crystal & symmetry & case & method & remark & result \\
\hline
trigonal Ag$_{2}$F(01-11) on a monoclinic Cu$_{2}$SiS$_{3}$(010) substrate & - & - & r2SCAN+rVV10 & - & shortest distance across 1.62 Å; interface dipole -0.53 eV \\
intermetallic CaPtAl$_{2}$ & R3m, #160 & (11-20)-oriented surface, t$_{film}$ = 8.6 Å & r²SCAN & - & density of states within about 0.2 eV of the Fermi level 0.433 states/eV per atom \\
Ir2InSi2 & I4/mmm & - & r²SCAN & - & colour CIELAB (L*) 71; colour CIELAB (a*) 3; colour CIELAB (b*) -7; colour CIELAB (C*) 8 \\
intermetallic SrGaSn & P6$_{3}$/mmc, #194 & (10-12)-oriented surface & r²SCAN & - & work function 3.7 eV \\
V$_{4}$InGaC$_{2}$ (vanadium indium gallium carbide) & P-6m2, #187 & - & r²SCAN & - & field gradient Vzz (In) -19.0 ×10²¹ V/m²; field gradient's asymmetry (In) 0.00; quadrupole coupling size (In) 355 MHz; highest NQR line (In) 59.1 MHz; field gradient Vzz (Ga) -13.2 ×10²¹ V/m²; field gradient's asymmetry (Ga) 0.00 \\
beta-Ni2As2O7 & C2/m & - & r2SCAN+U and HSE06 & has imaginary modes & electronic permittivity 3.50; refractive index 1.87; birefringence 0.028; reflectance below the gap 0.092; electronic polarisability 13.9 Å³ per formula unit; highest polar longitudinal frequency 1101 cm-1 \\
Ni$_{5}$AgP (nickel silver phosphide) & P4/mmm, #123 & - & r²SCAN & - & reflectance at 589 nm 61.10 %; refractive index at 589 nm 2.438; extinction coefficient at 589 nm 3.640; refractive index at 193 nm 1.591; extinction coefficient at 193 nm 1.637 \\
Cs3La2TbS6 & C2/m & - & r2SCAN+rVV10 shifted to the HSE06 gap & 4f levels left out & onset of direct absorption at 1 per μm 3.50 eV; theoretical onset above band gap 0.28 eV; onset of direct absorption at 10 per μm 3.69 eV; direct absorption at 589 nm 0.00 per μm; efficiency of an ideal solar cell 0.5 μm thick by direct absorption 1.2 % \\